According to DFT-HSE06, copper aluminum diselenide (CuAlSe₂) (P4₂/m) has a volume of the conventional unit cell (8 atoms) of 230.2 Å³.

According to HISS, Pd3PtAg4 (C222) has a volume of the conventional unit cell (Z = 2) of 259.5 Å³ and a volume per atom of 16.22 Å³.

According to MACE-MPA-0 (machine-learned potential), TiCuAl₄ (P4/mmm) has a volume of the conventional unit cell of 107.7 Å³ and a number of formula units Z of 1.

At the DFT-r2SCAN level, Pt2Sn5 (R-3m) shows a volume of the conventional unit cell (hexagonal axes, 21 atoms) of 499.0 Å³.

At the MS-B86bl level, Sr₃Ca₃As₄P₂ (P-62m) shows a volume of the conventional unit cell of 345.8 Å³, a number of formula units Z of 1 and a volume per atom of 28.82 Å³.

At the PET-OMat-S (machine-learned potential) level, InScN2 (Pmc21) shows a volume of the conventional unit cell of 122.5 Å³ and a number of formula units Z of 2.

At the DFT-r2SCAN level, Mg₃Ag (P6₃/mmc) shows a volume of the conventional unit cell of 158.5 Å³ and a number of formula units Z of 2.

According to DFT-PBEsol, CsRb₂KS₂ (P-4m2) has a volume of the conventional unit cell of 227.2 Å³, a number of formula units Z of 1 and a volume per atom of 37.87 Å³.

At the r2SCAN+D3(BJ)-ATM level, Mg₂Zr₂Ti (I4/mmm) shows a volume of the conventional unit cell (10 atoms) of 214.1 Å³ and a volume per atom of 21.41 Å³.

At the r2SCAN+rVV10 level, CsAgSe (Pnma) shows a volume of the conventional unit cell (12 atoms) of 490.4 Å³ and a volume per atom of 40.87 Å³.

According to DFT-r2SCAN, In2O3 (C2/m) has a volume of the conventional unit cell of 265.4 Å³ and a number of atoms in the cell of 20.

According to r2SCAN+D3(BJ)-ATM, CsLaS₂O₈ (P-3m1) has a volume of the conventional unit cell (Z = 1) of 235.1 Å³.

At the optB88-vdW level, PbSrF₄ (R-3m) shows a volume of the conventional unit cell (hexagonal axes) of 301.6 Å³ and a number of formula units Z of 3.

According to DFT-PBE, strontium digallide (SrGa₂) (P6/mmm) has a volume of the conventional unit cell of 79.47 Å³ and a number of formula units Z of 1.

At the DFT-r2SCAN level, Rb₂KCu₃As₂ (R-3m) shows a volume of the conventional unit cell (hexagonal axes) of 639.4 Å³ and a number of atoms in the cell of 24.

According to DFT-PBE, lutetium bromide (LuBr₃) (R-3) has a volume of the conventional unit cell (hexagonal axes, Z = 6) of 951.4 Å³.

At the DFT-r2SCAN level, YVOSe₂ (C2/m) shows a volume of the conventional unit cell (Z = 4) of 360.8 Å³ and a volume per atom of 18.04 Å³.

At the DFT-PBEsol level, alpha-tantalum shows a volume of the conventional unit cell (2 atoms) of 35.39 Å³ and a volume per atom of 17.69 Å³.

According to rVV10, α-bismuth oxide (P2₁/c) has a volume of the conventional unit cell of 341.0 Å³ and a number of formula units Z of 4.

According to PET-MAD-S 1.6 (machine-learned potential), thallium fluoride (TlF) (Pm-3m) has a volume of the conventional unit cell (Z = 1) of 37.78 Å³.

According to DFT-PBEsol, magnesium cyanamide (MgCN₂) (I-42d) has a volume of the conventional unit cell of 442.2 Å³, a number of formula units Z of 8 and a volume per atom of 13.82 Å³.

At the DFT-r2SCAN level, ZnGeF₄ (Pnma) shows a volume of the conventional unit cell of 385.2 Å³, a number of formula units Z of 4 and a volume per atom of 16.05 Å³.

At the SevenNet-0 (machine-learned potential) level, GdLaAg₄Sn₄ (P4mm) shows a volume of the conventional unit cell of 247.4 Å³ and a number of formula units Z of 1.

At the DFT-HSE06 level, Sr3SnO4 (Amm2) shows a volume of the conventional unit cell (Z = 2) of 273.1 Å³ and a volume per atom of 17.07 Å³.